r2SCAN+rVV10 run on TlAuBr2Cl2 [C2/c, #15] finished: electric field gradient Vzz at Tl = 1.61 ×10²¹ V/m², electric field gradient Vzz at Br = 57.4 ×10²¹ V/m², asymmetry parameter of the electric field gradient at Br = 0.06, magnitude of CQ(Br) = 429 MHz, highest NQR transition frequency for Br = 214 MHz
DFT-r2SCAN run on calcium ferrite-type CaAl2O4 [Pnma] finished: electric field gradient Vzz at Ca = -2.52 ×10²¹ V/m², asymmetry parameter of the electric field gradient at Ca = 0.90, magnitude of CQ(Ca) = 2.48 MHz, highest NQR transition frequency for Ca = 0.486 MHz
r2SCAN+rVV10 run on Pb2In3SbS8 [R3m] finished: electric field gradient Vzz at In = -10.1 ×10²¹ V/m², asymmetry parameter of the electric field gradient at In = 0.11, magnitude of CQ(In) = 189 MHz, highest NQR transition frequency for In = 31.5 MHz, electric field gradient Vzz at Sb = -21.0 ×10²¹ V/m², asymmetry parameter of the electric field gradient at Sb = 0.00
r2SCAN+rVV10 run on Rb3GdBr2Cl4 [C2, #5] finished: electric field gradient Vzz at Gd = -4.36 ×10²¹ V/m², asymmetry parameter of the electric field gradient at Gd = 0.13, magnitude of CQ(Gd) = 134 MHz, highest NQR transition frequency for Gd = 67.1 MHz, electric field gradient Vzz at Br = 6.19 ×10²¹ V/m², asymmetry parameter of the electric field gradient at Br = 0.42
DFT-r2SCAN run on C14 ScFe2 [P6_3/mmc, #194] finished: electric field gradient Vzz at Sc = -0.03 ×10²¹ V/m²
DFT-r2SCAN run on BaSr2In [Immm, #71] finished: electric field gradient Vzz at Sr = 4.32 ×10²¹ V/m², magnitude of CQ(Sr) = 31.9 MHz, highest NQR transition frequency for Sr = 5.31 MHz
r2SCAN+U run on Mn3W(PO4)6 [R3, #146] finished: electric field gradient Vzz at W = -0.78 ×10²¹ V/m², asymmetry parameter of the electric field gradient at W = 0.00
DFT-r2SCAN run on Sr3Pt3Ga [C2/m] finished: electric field gradient Vzz at Ga = 4.03 ×10²¹ V/m², asymmetry parameter of the electric field gradient at Ga = 0.10, magnitude of CQ(Ga) = 16.6 MHz, highest NQR transition frequency for Ga = 8.34 MHz